r2SCAN gives monoclinic RbEu(SO4)2 [C2/c] a field gradient Vzz (Rb) of 1.73 ×10²¹ V/m², a field gradient's asymmetry (Rb) of 0.99, a quadrupole coupling size (Rb) of 5.58 MHz, a highest NQR line (Rb) of 3.21 MHz, a field gradient Vzz (S) of 0.62 ×10²¹ V/m² and a field gradient's asymmetry (S) of 0.22.

r2SCAN gives hexagonal Pt9Cu3B5 [P-62m] a calculated band gap with spin-orbit coupling of 0.00 eV.